fluorite-type SmH2; r2SCAN meta-GGA (remark: other calculations of this phase find no net moment); net magnetic moment 5.95 μB per formula unit
Co4Pt2Ni2Al3Si [Fmm2]; PBEsol+SOC (remark: doubtful; another spin order may be lower); net magnetic moment 1.62 μB/formula unit
Y6Co2Zn [Immm]; r2SCAN meta-GGA (remark: the magnetic order is undecided); magnetic moment per formula unit 0.00 μB
Al7Ge2P7 [R3m]; r2SCAN+rVV10; total spin moment 0.00 μB/formula unit
Fe6ZnGa [P2/m]; WC (remark: another spin order may be lower); net magnetic moment per formula unit 13.59 μB
V2PdAu5 [I4/mmm]; HSEsol (remark: another spin order may be lower); total magnetic moment per formula unit 6.37 μB
CaMg2Te3 [Pnnm]; r2SCAN+rVV10; net moment 0.00 μB/formula unit
BiSc(BO3)2 [R-3]; r2SCAN meta-GGA; magnetic moment per formula unit 0.00 μB